Compound	Symmetry	Functional	ε_∞	Lattice contribution to the permittivity ε_latt	Refractive index	Birefringence	Reflectivity below the band gap	Electronic polarizability volume [Å³ per formula unit]
Ca2BiNbO6	Cmc21	r²SCAN	3.80	8.49	1.95	0.146	0.104	17.7